Computed values

crystal & space group & theory & result \\
\hline
YCr2Ge & Ama2 & DFT (PBE) & cell volume V (48 atoms) 806.4 Å³ \\
tetragonal Al₄NbRu₅ & P4/mmm & DFT (PBEsol) & volume of the conventional unit cell 137.1 Å³; number of atoms in the cell 10; volume per atom 13.71 Å³ \\
tetragonal AlFeGe & I4mm & DFT-LDA & conventional cell volume (Z = 2) 74.41 Å³ \\
Mg2MnWO6 & R3 & r²SCAN+U & cell volume (hexagonal axes) 326.1 Å³; number of atoms in the cell 30; volume per atom 10.87 Å³ \\
monoclinic CH₇N₇O₄ & Pc & r²SCAN+D3(BJ) & unit-cell volume (Z = 2) 339.4 Å³ \\
wurtzite CdS & P6₃mc & SevenNet-l3i5+D3(BJ) (machine-learned potential) & volume of the conventional unit cell (4 atoms) 101.1 Å³ \\
tetragonal As₂Be₂Cl₃Li₉O₂ & I4/mmm & SCAN & unit cell volume (Z = 2) 470.2 Å³; volume per atom 13.06 Å³ \\
monoclinic AlLa₂Se₅ & Cm & r²SCAN+rVV10 & cell volume 1734 Å³; number of atoms in the cell 64; volume per atom 27.10 Å³ \\
Hf3Ta & Fm-3m & DFT (r2SCAN) & volume of the unit cell (Z = 4) 338.2 Å³ \\
trigonal MoS₂SeTeW & P3m1 & r²SCAN+rVV10 & cell volume 244.8 Å³; number of atoms in the cell 12; volume per atom 20.40 Å³ \\
alpha-B₄Na₂O₇ & - & revPBE & conventional cell volume 644.8 Å³; number of formula units Z 4 \\
monoclinic MoNbS₆W & Cm & r²SCAN+D3(BJ) & cell volume 327.4 Å³; number of formula units Z 2; volume per atom 18.19 Å³ \\
trigonal Ag₂Cl₃Li & P3̄m1 & DFT (r2SCAN) & volume of the conventional unit cell 119.7 Å³; number of atoms in the cell 6 \\
α-SnO & P4/nmm & rev-vdW-DF2 & conventional cell volume 71.66 Å³; number of atoms in the cell 4 \\
huntite-type Al₃B₄O₁₂Y & - & BLYP & conventional cell volume (hexagonal axes, 60 atoms) 565.8 Å³ \\
tetragonal CCoLa₂Pd & P4/mmm & mBEEF & unit-cell volume 100.2 Å³; number of formula units Z 1 \\